DFT results

MoU2 in Fmmm by r2SCAN => energy above hull (E_hull) 88 meV per atom, cohesive energy Ec 5.43 eV per atom, density of states at the Fermi level 1.53 per eV per atom, unrenormalised electronic heat capacity coefficient 10.80 mJ/(mol K²), D_calc 16.81 g/cm^3, energy of formation including the spin-orbit interaction 0.052 eV per atom
Ag6MgZn5 in Cmmm by r2SCAN => energy above hull (E_hull) 16 meV per atom, cohesive energy Ec 2.25 eV per atom, density of states at the Fermi level 0.23 per eV per atom, unrenormalised electronic heat capacity coefficient 6.5 mJ/(mol K²), D_calc 8.72 g/cm^3